r2SCAN+rVV10 shifted to the HSE06 gap predicts that C9H19O5P [P-1] has a photon energy hν at the 1 per micron onset of direct absorption of 6.97 eV, a computed offset of the absorption onset above the band gap of 0.47 eV, a photon energy hν at the 10 per micron onset of direct absorption of 8.37 eV, an α_dir(589 nm) of 0.00 per μm and an ideal solar cell efficiency for a 0.5 μm thick absorber with direct absorption only of 0.0 %.

r2SCAN shifted to the HSE06 gap gives Rh3Li2NaO6 [C2/m] a photon energy hν at the 1 per micron onset of direct absorption of 3.28 eV, a computed offset of the absorption onset above the band gap of 0.07 eV, a photon energy hν at the 10 per micron onset of direct absorption of 3.54 eV, an α_dir(589 nm) of 0.00 per μm and an ideal solar cell efficiency for a 0.5 μm thick absorber with direct absorption only of 2.3 %.

r2SCAN shifted to the HSE06 gap gives CdEuB5O10 [P21/c] a photon energy hν at the 1 per micron onset of direct absorption of 2.81 eV, a computed offset of the absorption onset above the band gap of 0.03 eV, a photon energy hν at the 10 per micron onset of direct absorption of 2.83 eV, an α_dir(589 nm) of 0.00 per μm and an ideal solar cell efficiency for a 0.5 μm thick absorber with direct absorption only of 6.8 %.

r2SCAN+rVV10 shifted to the HSE06 gap predicts that RbTcHCl6 [P1] has a photon energy hν at the 1 per micron onset of direct absorption of 2.95 eV, a computed offset of the absorption onset above the band gap of 0.08 eV, a photon energy hν at the 10 per micron onset of direct absorption of 3.85 eV, an α_dir(589 nm) of 0.00 per μm and an ideal solar cell efficiency for a 0.5 μm thick absorber with direct absorption only of 5.0 %.

r2SCAN+U shifted to the HSE06 gap predicts that W2SnMnLi4O12 [P1] has a photon energy hν at the 1 per micron onset of direct absorption of 3.02 eV, a computed offset of the absorption onset above the band gap of 0.22 eV, a photon energy hν at the 10 per micron onset of direct absorption of 3.42 eV, an α_dir(589 nm) of 0.00 per μm and an ideal solar cell efficiency for a 0.5 μm thick absorber with direct absorption only of 5.5 %.

r2SCAN+rVV10 shifted to the HSE06 gap predicts that SnHF5 [C2/c] has a photon energy hν at the 1 per micron onset of direct absorption of 6.77 eV, a computed offset of the absorption onset above the band gap of 0.23 eV, a photon energy hν at the 10 per micron onset of direct absorption of 7.69 eV, an α_dir(589 nm) of 0.00 per μm and an ideal solar cell efficiency for a 0.5 μm thick absorber with direct absorption only of 0.0 %.

r2SCAN+U shifted to the HSE06 gap gives CrTiAsO6 [P-31c] a photon energy hν at the 1 per micron onset of direct absorption of 3.90 eV, a computed offset of the absorption onset above the band gap of 0.05 eV, a photon energy hν at the 10 per micron onset of direct absorption of 4.20 eV, an α_dir(589 nm) of 0.00 per μm and an ideal solar cell efficiency for a 0.5 μm thick absorber with direct absorption only of 0.1 %.

r2SCAN+rVV10 shifted to the HSE06 gap predicts that C10H8Cl2Fe [C2/c] has a photon energy hν at the 1 per micron onset of direct absorption of 5.03 eV, a computed offset of the absorption onset above the band gap of 0.14 eV, a photon energy hν at the 10 per micron onset of direct absorption of 6.49 eV, an α_dir(589 nm) of 0.00 per μm and an ideal solar cell efficiency for a 0.5 μm thick absorber with direct absorption only of 0.0 %.

r2SCAN shifted to the HSE06 gap + spin-orbit coupling gives PaLi2F7 [C2/c] a photon energy hν at the 1 per micron onset of direct absorption of 6.11 eV, a computed offset of the absorption onset above the band gap of 0.00 eV, a photon energy hν at the 10 per micron onset of direct absorption of 6.30 eV, an α_dir(589 nm) of 0.00 per μm and an ideal solar cell efficiency for a 0.5 μm thick absorber with direct absorption only of 0.0 %.

r2SCAN+rVV10 shifted to the HSE06 gap gives C16H19ClO2S [P-1] a photon energy hν at the 1 per micron onset of direct absorption of 4.12 eV, a computed offset of the absorption onset above the band gap of 0.02 eV, an α_dir(589 nm) of 0.00 per μm and an ideal solar cell efficiency for a 0.5 μm thick absorber with direct absorption only of 0.0 %.